Calculated properties

| Crystal | Space group | Case | Theory | Remark | Result |
|---|---|---|---|---|---|
| GaSb | - | diffusion of interstitial aluminum, q = +1 | r2SCAN meta-GGA | - | energy barrier for migration in three dimensions 1.75 eV |
| Au3Mn2 | I4/mmm, #139 | biaxially strained by +2% in the (001) plane | DFT-LDA | - | volume per atom 15.8 Å^3/atom |
| Ta2SrO6 | C2/m, #12 | biaxially strained by +1.5% in the (100) plane | BEEF-vdW | - | energy relative to the unstrained structure 3.591 meV/atom; half-trace of the in-plane stress tensor (compression negative) 2.688 GPa |
| TiCu2Sb | P4/mmm, #123 | - | r2SCAN meta-GGA | - | calculated band gap including spin-orbit coupling 0.00 eV |
| YAgF4 | P4/mmm | - | r2SCAN meta-GGA | - | in-plane (ab) electron effective mass 0.61 m_e; electron effective mass along c 0.54 m_e |
| CrAlMgS4 | Imma, #74 | T/K = 600 | r2SCAN meta-GGA | - | grain-interior phonon thermal conductivity parallel to a at 100 nm grain size 4.2 W m-1 K-1; lattice thermal conductivity κL of an individual 100 nm crystallite along the b axis 4.9 W m-1 K-1; c-axis lattice thermal conductivity of a single 100 nm grain 4.3 W m-1 K-1 |
| InCuMg4(312) slab | I422, #97 | - | r2SCAN meta-GGA | - | specific surface energy 0.73 J/m^2 |
| SnZn3Ba2Ge4 | P-4m2, #115 | - | r2SCAN meta-GGA | - | average atomic basin volume of barium from Bader analysis 26.3 Å3; average atomic basin volume of zinc from Bader analysis 17.6 Å3; average atomic basin volume of tin from Bader analysis 25.3 Å3; average atomic basin volume of germanium from Bader analysis 25.4 Å3 |
| C22F14 | C2/m, #12 | - | r2SCAN+rVV10 | - | formation enthalpy -0.58 eV per atom |
| Sc2Y3S7 | C2/m, #12 | - | r2SCAN meta-GGA | - | modulus of rigidity 45.6 GPa; Young's modulus of elasticity 116 GPa; negative ratio of transverse to axial strain 0.28; ρ 3.78 g cm⁻³; bulk modulus (K) 86.0 GPa; universal elastic anisotropy index 0.27 |
| TeS7Br2 | Pnma, #62 | - | r2SCAN+rVV10 | - | Te 5s PDOS per atom integrated over occupied states 1.9; normalized first moment of the occupied Te 5s projected density of states about the VBM -11.00 eV; Te 5p PDOS per atom integrated over occupied states 3.2; S 3p PDOS per atom integrated over occupied states 4.1; Br 4p PDOS per atom integrated over occupied states 5.4; normalized first moment of the occupied Br 4p projected density of states about the VBM -1.64 eV |
| Li3FeCO7P | P21/m, #11 | - | r2SCAN+U shifted to the HSE06 gap | - | energy at which direct absorption first reaches 1 per micrometre 5.99 eV; calculated energy difference ΔE (absorption onset minus band gap) 1.77 eV; α_direct at λ = 589 nm 0.00 per μm; ideal PCE at 0.5 μm absorber thickness (direct transitions only) 0.0 % |
| Sc4ZrC4 | I4/m | - | r2SCAN meta-GGA | - | calculated E_gap 0.00 eV |
| RhBr3 | C2/m, #12 | 2D slab, N = 3 layers | r2SCAN+D3(BJ) | - | cleaving energy 0.25 J/m^2 |
| ScCu3 | Pm-3n | - | r2SCAN meta-GGA | - | volume per atom 13.8 Å^3/atom |
| Sc3YSe4 | Cmmm, #65 | - | r2SCAN meta-GGA | - | DOS at the Fermi level 0.58 per eV per atom |
| In5GaP3Sb3 | Pmm2, #25 | - | SCAN0 | doubtful: the step to a band edge, which was taken from another method's bands, may not hold here | calculated smallest valence-to-conduction band gap at the same k-point 0.990 eV |
| olivine-type Mg2GeS4 | - | missing sulfur atom (V_{S}), on the 8d position, fractional coordinates 0.17, 0.52, 0.25 | HSE06 hybrid DFT | further charges may be stable | ε(2+/+) − Ev 1.11 eV; Ec − ε(2+/+) 2.38 eV; ε(+/0) − Ev 1.18 eV; Ec − ε(+/0) 2.32 eV |
| MnPdS4 | Imma | - | r2SCAN meta-GGA | - | stiffness coefficient c44 34.3 GPa; stiffness coefficient c55 33.5 GPa; stiffness coefficient c66 20.4 GPa |
| Pt5Mo3 | Pmm2, #25 | uniaxial [100] strain of +3.6% | r2SCAN meta-GGA | - | mean density of states in a window of roughly ±0.2 eV centred on EF 0.805 states/eV per atom; energy relative to the unstrained structure 13.23 meV/atom; uniaxial stress (tension positive) 7.917 GPa |
| ordered VTa0.5Nb0.5O4 | Immm, #71 | - | PBEsol+DMFT | - | largest lasting magnetic moment of any d shell in the paramagnetic regime 1.942 μ_B; largest instantaneous d-shell magnetic moment 2.154 μ_B |
| MnPt3Se8 | R-3m | - | r2SCAN+rVV10 | - | mean vibrational wavenumber of the Mn sublattice 216 cm-1; mean vibrational wavenumber of the Pt sublattice 144 cm-1; mean vibrational wavenumber of the Se sublattice 166 cm-1 |
| BSH | P21/m, #11 | in the BSF lattice | HSE06+D3 | - | average distance from each atom to its closest neighbor 1.438 angstrom; d_avg (H site to first-shell neighbours) 1.191 angstrom |
| TaPtTe3 | P21/m | - | r2SCAN+rVV10 | - | formation enthalpy -0.38 eV per atom |
| BeCaB2O5 | P21/c, #14 | p-type transport | HSE06+SOC | The holes are so heavy that they may hop rather than move in bands, which the calculation assumes | Seebeck coefficient (1e+18 cm⁻³ doping, 300 K) 730 μV K⁻¹; Seebeck coefficient (1e+19 cm⁻³ doping, 300 K) 532 μV K⁻¹; Seebeck coefficient (1e+20 cm⁻³ doping, 300 K) 334 μV K⁻¹; Seebeck coefficient (1e+21 cm⁻³ doping, 300 K) 141 μV K⁻¹ |
| MoBe35O36 | P3m1, #156 | - | r2SCAN0 | - | calculated E_gap 3.81 eV |
| Nb2Ta8Hf | C2/m, #12 | - | r2SCAN meta-GGA | - | reflectance trough wavelength 530 nm; minimum reflectance of the dip 39 % |
| PuP2O7 | Pa-3, #205 | - | r2SCAN+U | - | Pu magnetic moment 3.56 μ_B |
| ordered Ga0.25Al1.75O3 | R-3, #148 | - | r2SCAN meta-GGA | - | ρ 4.33 g cm⁻³; energy relative to the most stable decomposition products 8 meV/atom; E_coh 6.25 eV per atom |
| Tb4Ir7Ge6 | Im-3m | - | r2SCAN meta-GGA | - | Tb 5d PDOS per atom integrated over occupied states 2.2; centroid of the occupied Tb 5d PDOS (EF = 0) -3.51 eV; Ir 5d PDOS per atom integrated over occupied states 8.0; centroid of the occupied Ir 5d PDOS (EF = 0) -2.97 eV; Ge 4s PDOS per atom integrated over occupied states 1.3; centroid of the occupied Ge 4s PDOS (EF = 0) -9.41 eV |
| Ge–Te–Se glass (35 at.% Ge, 29 at.% Te and 36 at.% Se) | - | - | r2SCAN with HSE06's shift | a learned potential made the glass | refractive index at 1550 nm 3.331 |
| B1 SrO | - | lithium on the strontium site (Li_{Sr}) | DD-RSH-CAM | further charges may be stable | ε(0/−) − Ev 1.95 eV; Ec − ε(0/−) 4.44 eV |